Computed values

Task: estimate the r2SCAN result for Ho2O2(CN2) [P-3m1] (evaluated at temperature T = 300 K).
Answer: a-axis lattice thermal conductivity 11 W/mK, lattice contribution to the b-axis thermal conductivity 11 W/mK and c-axis phonon thermal conductivity k_ph 6.1 W/mK

Q: What does r2SCAN give for LaSn [Cmcm]?
A: The La-5d N(E_F) per eV per La atom is 1.04, the La-4f N(E_F) per eV per La atom is 0.065, the Sn-5s N(E_F) per eV per Sn atom is 0.007 and the Sn-5p N(E_F) per eV per Sn atom is 0.28.

Q: What does r2SCAN+rVV10 give for a-SbTeSe (atomic ratio Sb:Te:Se = 12:54:34)?
A: The mass density is 5.403 g/cm3, the tensile modulus is 18.908 GPa, the mean coordination number (MCN) is 2.307, the average bond distance is 2.710 Å and the per-atom formation energy is 0.035 eV atom⁻¹.

Task: estimate the PBEsol+DMFT result for B20 manganese silicide [P213] (under biaxial strain of +2.25% in the (001) plane).
Answer: max. long-lived d moment (PM state) 0.898 μ_B, instantaneous d-shell moment (maximum over sites) 2.092 μ_B and quasiparticle mass enhancement factor m*/m_b 2.121

Q: What does r2SCAN give for Co3NiAl4 [P4/mmm]?
A: The C11 is 290 GPa, the C12 is 128 GPa, the C13 is 123 GPa, the C33 is 278 GPa, the C44 is 152 GPa and the C66 is 151 GPa.

Q: What does HSE06 give for CdZrSn5O13 [C2/m]?
A: The cell volume per atom is 12.5 Å³/atom.

Task: estimate the LDA result for Fe3TlGe2 [P6/mmm] (remark: not the ground state; doubtful: it includes the strain energy of another functional's geometry).
Answer: heat of formation -0.04 eV atom⁻¹

Q: What does r2SCAN give for Tl2TiBr2F4 [I4/mmm]?
A: The nearest-neighbour Ti–F distance is 1.85 Å, the nearest-neighbour Ti–Br distance is 2.57 Å and the nearest-neighbour Tl–F distance is 3.30 Å.

Task: estimate the HSE06+D3(BJ) result for C8H18N2Te4 [C2/m].
Answer: cell volume per atom 13.5 Å³/atom

Q: What does r2SCAN+rVV10 give for KTlCuBr4 [P21/m]?
A: The cell volume per atom is 30.5 Å³/atom.

Q: What does HSE06 give for C8H10O4 [P21/c]?
A: The computed bandgap is 2.87 eV.

Q: What does r2SCAN give for MnCu4Au5 [P4/mmm]?
A: The manganese site moment is 4.18 μ_B.

Q: What does a dielectric-dependent hybrid + SOC give for the β-(AlxGa1−x)2O3 (x = 0.625)/β-AlInxGa1−xO3 (x = 0.25) heterojunction, strained to β-Al1.25In0.25Ga0.5O3 (010)?
A: The conduction band offset ΔE_c (positive if lower in β-Al1.25Ga0.75O3) is -0.715 eV, the computed E_g(β-Al1.25Ga0.75O3) is 6.545 eV and the computed E_g(β-AlIn0.25Ga0.75O3) is 5.836 eV.

Q: What does r2SCAN+U+rVV10 give for MgCr2F12 [P-1]?
A: The phonon free energy F_ph(50 K) is 63 meV atom⁻¹, the phonon free energy F_ph(100 K) is 61 meV atom⁻¹, the phonon free energy F_ph(200 K) is 49 meV atom⁻¹, the phonon free energy F_ph(298 K) is 31 meV atom⁻¹, the phonon free energy F_ph(600 K) is -64 meV atom⁻¹ and the phonon free energy F_ph(1000 K) is -244 meV atom⁻¹.

Task: estimate the r2SCAN+rVV10 result for antimony-121 Mössbauer spectra of Y2SbTe [R3m].
Answer: isomer shift at Sb nuclei (InSb standard) 1.58 mm/s, signed quadrupole coupling constant (QCC) of Sb -1.13 mm/s, electric field gradient V_zz at Sb 2.57 ×10²¹ V/m² and Sb-site field-gradient asymmetry parameter 0.00

Task: estimate the r2SCAN shifted to the HSE06 gap + SOC result for FrBi(SO4)2 [R-3].
Answer: photon energy at which the direct absorption coefficient reaches 1 μm⁻¹ 4.67 eV, computed onset energy in excess of the band gap E_g 0.01 eV, photon energy at which the direct absorption coefficient reaches 10 μm⁻¹ 4.67 eV, direct contribution to the absorption coefficient at 589 nm 0.00 per μm and theoretical maximum power conversion efficiency of a 0.5 μm thick solar cell from direct absorption 0.0 %